Simulation summary

## Dy2O3 (P-3m1), (0001) surface
r2SCAN meta-GGA results
E$_{ads}$ (H$_{2}$O, metal/metalloid ion site): -0.68 eV
E$_{ads}$ (NH$_{3}$, metal/metalloid ion site): -0.68 eV
adsorption energy difference (H$_{2}$O minus NH$_{3}$) at a metal or metalloid cation site: 0.00 eV

## (0001)-oriented ilmenite-type zinc metatitanate surface (#148)
r2SCAN meta-GGA results
E$_{ads}$ (H$_{2}$O, metal/metalloid ion site): -0.82 eV
E$_{ads}$ (CO, metal/metalloid ion site): -0.44 eV
adsorption energy difference (CO minus H$_{2}$O) at a metal or metalloid cation site: 0.39 eV